{"formula": "TlBaLaSc2Se2S4", "sg": "Cc, no. 9", "case": "(130) surface plane", "xc": "DFT (r2SCAN)", "γ_surf [J/m2]": 0.53}
{"formula": "SrCuMnGe2", "sg": "I-4m2, no. 119", "case": "+2% [001] uniaxial strain", "xc": "DFT (LDA)", "net magnetization [μB per atom]": 0.55}
{"formula": "Co2Ni4Cu", "sg": "R-3m, no. 166", "xc": "DFT (r2SCAN)", "local magnetic moment on Co [μB]": 2.00}
{"formula": "Y3MgPd2CuAl2", "sg": "Amm2", "xc": "DFT (r2SCAN)", "nearest-neighbour Cu–Al distance [Å]": 2.57, "nearest-neighbour Mg–Cu distance [Å]": 2.70, "nearest-neighbour Pd–Al distance [Å]": 2.81, "nearest-neighbour Y–Pd distance [Å]": 2.88, "nearest-neighbour Y–Cu distance [Å]": 2.89}
{"formula": "AgScS2", "sg": "I-42d", "xc": "DFT-PBEsol", "ΔEf [eV atom⁻¹]": -1.10}
{"formula": "NiFeNbO4F2", "sg": "Pm, no. 6", "xc": "r2SCAN+U", "stiffness matrix element C44 [GPa]": 68.2, "stiffness matrix element C55 [GPa]": 122, "stiffness matrix element C66 [GPa]": 74.5, "stiffness matrix element C15 [GPa]": 14.0, "stiffness matrix element C25 [GPa]": -4.7, "stiffness matrix element C35 [GPa]": 14.2}
{"formula": "BaAg2GeSe3S", "sg": "P1", "case": "electrons", "xc": "HSE06 with spin–orbit coupling", "maximum power factor divided by relaxation time at 300 K [×10¹⁰ W/(m K² s)]": 5.3, "maximum power factor divided by relaxation time at 600 K [×10¹⁰ W/(m K² s)]": 15, "maximum power factor divided by relaxation time at 900 K [×10¹⁰ W/(m K² s)]": 25}
{"formula": "TlIF6", "sg": "R-3m, no. 166", "xc": "hybrid DFT (HSE06)", "computed minimum direct band gap [eV]": 4.82, "computed Eg^SOC [eV]": 4.07, "computed minimum direct band gap with spin-orbit coupling [eV]": 4.29}
{"formula": "Y3Rh9Ga3Si2", "sg": "P-62m, no. 189", "xc": "DFT (r2SCAN)", "ΔEf [eV atom⁻¹]": -0.94}
{"formula": "Ba2Mg3Ga", "sg": "R-3m", "xc": "DFT (r2SCAN)", "real part ε1 of the complex permittivity for 633 nm light": -7.3, "imaginary part of the dielectric constant at a wavelength of 633 nm": 15}
{"formula": "CrFe2Pt", "sg": "I4/mmm, no. 139", "xc": "r2SCAN with spin–orbit coupling", "orbital contribution to the Cr magnetic moment with spins oriented along the c axis [μB]": 0.030, "orbital contribution to the Pt magnetic moment with spins oriented along the c axis [μB]": 0.063, "orbital moment per Pt atom (M ∥ a) [μB]": 0.055}
{"formula": "Sn (110) (I4_1/amd)/CuTe (001) (Pmmn), coincidence cell 2", "xc": "r2SCAN+rVV10", "work of separation (WoS) [J/m2]": 0.457, "shortest distance across the interface [Å]": 3.43, "contact potential difference V_CPD [eV]": -0.161}